DFT results

r2SCAN+rVV10 with HSE06 band edges gives monolayer BiOI/IrO2(110) (remark: the sheet didn't stay whole; this method failed a lab check: a barrier's change between two contacts, against spectra) an EF − Ev at the interface of 2.03 eV.

r2SCAN gives W4TaHf (F-43m) a mean atoms-in-molecules (AIM) basin volume for Hf of 13.7 Å^3, a mean atoms-in-molecules (AIM) basin volume for Ta of 16.5 Å^3 and a mean atoms-in-molecules (AIM) basin volume for W of 19.0 Å^3.

r2SCAN+SOC predicts that Cr4MnCdS8 (F-43m) has an orbital moment of Mn for a-axis magnetisation of 0.003 μB and an orbital moment of Cr for a-axis magnetisation of -0.019 μB.

HSE06+SOC predicts that a GaAsP (P fraction 0.9375)/Al0.625Ga0.375P0.9375Sb0.0625 heterostructure on GaAs0.0625P0.9375(001) has a conduction band offset (Al0.625Ga0.375P0.9375Sb0.0625 relative to GaAs0.0625P0.9375) of -0.403 eV, a valence band offset (GaAs0.0625P0.9375 relative to Al0.625Ga0.375P0.9375Sb0.0625) of 0.061 eV, a theoretical bandgap of GaAs0.0625P0.9375 of 2.181 eV and a theoretical bandgap of Al0.625Ga0.375P0.9375Sb0.0625 of 1.840 eV.

r2SCAN predicts that SnAg3Pd4 (I4/mmm) has a ⟨q_Bader⟩(Pd) of -0.25 e, a ⟨q_Bader⟩(Ag) of 0.08 e and a ⟨q_Bader⟩(Sn) of 0.77 e.

r2SCAN gives scheelite VGdO4 (at 600 K) a 50% thermal conductivity accumulation frequency of 67 1/cm and a 90% thermal conductivity accumulation frequency of 300 1/cm.

r2SCAN gives Ir2La3B2N3 (I4/mmm) a boron electric field gradient (EFG) asymmetry parameter of 0.00.

r2SCAN+SOC gives holes in Ag2CdSiTe2Se2 (Fmm2) (remark: The undoped crystal's own electrons and holes change the coefficient by 10 μV/K or more up to 10¹⁸ per cm³ at 600 K and up to 10¹⁹ at 900 K, and the second set's often at heavier doping and lower temperature too. Those values, of which some even have their sign reversed, hang on the gap, and on giving electrons and holes the same relaxation time. r2SCAN usually makes a gap too narrow. HSE06 gives these bands a gap of 0.91 eV) a highest power factor normalised by the relaxation time at 300 K with a Seebeck coefficient of magnitude no less than 100 microvolts per K of 15 ×10¹⁰ W/(m K² s).